Simulation summary

According to r2SCAN, LiScS2 in R-3m (evaluated at temperature T = 300 K) has a median free path (heat carriers) of 14 nm, a median speed (heat carriers) of 3.4 km/s and a median lifetime (heat carriers) of 4.2 ps.

At the r²SCAN+rVV10 level, AgInSiSe4 in I-4 (evaluated at temperature T = 600 K) shows a median free path (heat carriers) of 32 nm, a median speed (heat carriers) of 1.8 km/s and a median lifetime (heat carriers) of 17 ps.